1. tetragonal Ba4As2O(001)/orthorhombic AlGaN2(010) [wurtzite (10-10)]: r2SCAN+rVV10 separation work 1.58 J/m^2, shortest interatomic distance across the interface 2.49 angstrom, interface dipole potential step ΔV -1.89 eV
2. C2/c Ta2O5(110) on P4/nmm SnO(001): r2SCAN+rVV10 separation work 0.52 J/m^2, shortest interatomic distance across the interface 2.94 angstrom, interface dipole potential step ΔV 0.82 eV
3. body-centered cubic Ta(110)/cubic MgAl2O4(110): r2SCAN+rVV10 (remark: this method failed a lab check: work of separation) separation work 1.95 J/m^2
4. orthorhombic Ru5Si3(110)/cubic MgAu(110): r2SCAN+rVV10 separation work 2.74 J/m^2, shortest interatomic distance across the interface 2.53 angstrom, contact potential difference V_CPD 0.68 eV
5. tetragonal Nb5Te4(100)/bixbyite Lu2O3(110): r2SCAN+rVV10 (remark: this method failed a lab check: work of separation) separation work 0.48 J/m^2
6. trigonal ZrTe2(0001)/TiO2(101) [P4_2/mnm]: r2SCAN+rVV10 (remark: this method failed a lab check: work of separation) separation work 0.293 J/m^2
7. P63/mcm Y5Si3(0001) on R-3m PdCoO2(0001): r2SCAN+rVV10 separation work 4.93 J/m^2, shortest interatomic distance across the interface 2.16 angstrom, contact potential difference V_CPD -5.48 eV
8. cubic SrTl(110)/cubic Ca3BiN(110): r2SCAN+rVV10 (remark: this method failed a lab check: work of separation) separation work 0.92 J/m^2
9. tetragonal Sr4As2O(001)/cubic CaO(100): r2SCAN+rVV10 separation work 0.652 J/m^2, shortest interatomic distance across the interface 2.56 angstrom, interface dipole potential step ΔV 1.08 eV
10. cubic Ge(111)/M-fergusonite PrNbO4(22-1): r2SCAN+rVV10 separation work 1.16 J/m^2, shortest interatomic distance across the interface 1.83 angstrom, interface dipole potential step ΔV 0.762 eV
11. P63/mmc Tl(0001) on P4/nmm LaCuOSe(100): r2SCAN+rVV10 (remark: this method failed a lab check: work of separation) separation work 0.633 J/m^2
12. tetragonal Sr2TiO4(001)/trigonal ZrSe2(0001): r2SCAN+rVV10 separation work 0.40 J/m^2, shortest interatomic distance across the interface 3.08 angstrom, interface dipole potential step ΔV -1.15 eV
13. tetragonal InGaAs2(112) [zincblende (110)]/tetragonal AgAlS2(101): r2SCAN+rVV10 separation work 0.81 J/m^2, shortest interatomic distance across the interface 2.36 angstrom, interface dipole potential step ΔV -0.43 eV
14. cubic GaAs(110)/Nowotny–Juza LiZnP(110): r2SCAN+rVV10 separation work 1.54 J/m^2, shortest interatomic distance across the interface 2.41 angstrom, interface dipole potential step ΔV 0.850 eV
15. tetragonal Ti5Te4(110)/monoclinic InTaO4(010): r2SCAN+rVV10 (remark: this method failed a lab check: work of separation) separation work 1.12 J/m^2
16. t-ZrO2(001)/cubic AgBr(100): r2SCAN+rVV10 separation work 0.454 J/m^2, shortest interatomic distance across the interface 2.42 angstrom, interface dipole potential step ΔV -0.272 eV
17. hexagonal ScAl3C3(0001)/hexagonal WSe2(0001): r2SCAN+rVV10 separation work 1.01 J/m^2, shortest interatomic distance across the interface 2.90 angstrom
18. tetragonal BaTiO3(110)/orthorhombic CaNb2O4(100): r2SCAN+rVV10 separation work 0.924 J/m^2, shortest interatomic distance across the interface 2.07 angstrom, interface dipole potential step ΔV -0.0228 eV
19. P21/c NdSe2(100) on Ia-3 Mg3P2(100): r2SCAN+rVV10 separation work 0.68 J/m^2, shortest interatomic distance across the interface 2.60 angstrom, interface dipole potential step ΔV 0.83 eV
20. cubic YMg(110)/tetragonal Hf2Si(101): r2SCAN+rVV10 separation work 2.63 J/m^2, shortest interatomic distance across the interface 2.72 angstrom, contact potential difference V_CPD 0.19 eV
21. W(110) on ScPO4(100) (zircon structure): r2SCAN+rVV10 (remark: this method failed a lab check: a work of adhesion's change between two substrates) ideal work of separation (W_sep) 1.07 J/m^2, work of adhesion W_ad (at most 2γ_metal) 1.07 J/m^2, contact angle (CA) 137 degrees
22. W(110) on MgO(001) (rock salt structure): r2SCAN+rVV10 (remark: this method failed a lab check: a work of adhesion's change between two substrates) ideal work of separation (W_sep) 0.890 J/m^2, work of adhesion W_ad (at most 2γ_metal) 0.893 J/m^2, contact angle (CA) 140 degrees
23. hexagonal MoTe2(0001)/tetragonal CuBSe2(101), fit 2: r2SCAN+rVV10 separation work 0.394 J/m^2, shortest interatomic distance across the interface 2.62 angstrom, interface dipole potential step ΔV -0.397 eV
24. cubic GaAs(110)/hexagonal MoSe2(0001): r2SCAN+rVV10 separation work 0.26 J/m^2, shortest interatomic distance across the interface 3.51 angstrom, interface dipole potential step ΔV -0.04 eV